ZrSnS₄ (P-4m2) by MACE-MPA-0 (machine-learned potential) -> unit cell volume (Z = 1) 133.4 Å³
HfTaC₂ (P-4m2) by GGA-PBEsol -> unit cell volume 58.37 Å³, number of atoms in the cell 4
C7H15N3O5 (P21) by r²SCAN+rVV10 -> volume of the conventional unit cell (Z = 2) 475.8 Å³
PtNbSe₄ (P2/m) by GFN1-xTB (tight binding) -> volume of the unit cell (Z = 1) 109.4 Å³, volume per atom 18.23 Å³
RuPb2 (P4/mmm) by r²SCAN -> unit cell volume 71.72 Å³, number of formula units Z 1, volume per atom 23.91 Å³
Mg₂CdZnTe₄ (Cm) by vdW-DF-cx -> cell volume 530.7 Å³, number of formula units Z 2
Zr₄S₇Se (R3m) by GGA-PBE -> unit cell volume (hexagonal axes) 876.8 Å³, number of formula units Z 3
SbSe (P-3m1) by r²SCAN+D4 -> volume of the unit cell (12 atoms) 339.1 Å³, volume per atom 28.26 Å³
SrCa₂Ti₂O₇ (I4/mmm) by r²SCANh -> unit cell volume (Z = 2) 291.1 Å³
Li₅Pd (P6₃22) by r²SCAN -> cell volume V 189.8 Å³, number of formula units Z 2
CaIr₂O₅ (Pnma) by r²SCAN -> cell volume 352.6 Å³, number of formula units Z 4, volume per atom 11.02 Å³
MnFe (P-6m2) by OFR2 -> volume of the unit cell 20.09 Å³, number of formula units Z 1